Calculated properties

Formula & Symmetry & Method & Result \\
\hline
sodium lithium nickel hydride Na2LiNiH6 & Fm-3m, #225 & r²SCAN & conventional cell volume (Z = 4) 347.0 Å³; volume per atom 8.676 Å³ \\
intermetallic Ti2Zn & P-62m, #189 & r²SCAN & volume of the conventional unit cell (Z = 2) 96.62 Å³; volume per atom 16.10 Å³ \\
yttrium scandium indium nitride YSc4InN6 & C2, #5 & PBE & unit cell volume (Z = 2) 295.2 Å³ \\
Pt4TiSSe9 & P3m1, #156 & r2SCAN+rVV10 & unit cell volume 322.6 Å³; number of atoms in the cell 15; volume per atom 21.51 Å³ \\